First-principles data

PBEsol run on In₆P₃NSb₂ (No. 156) finished: Debye temperature (elastic) = 230.8 K
PBEsol run on TlYbS₂ (No. 194) finished: Debye temperature (elastic) = 225.6 K
PET-OMat-S (machine-learned potential) run on Sc2Ni5RhB4 (Cmmm) finished: Debye temperature (elastic) = 609.1 K
rVV10 run on TaNbS (No. 99), (1,1) superlattice finished: Debye temperature (elastic) = 304.0 K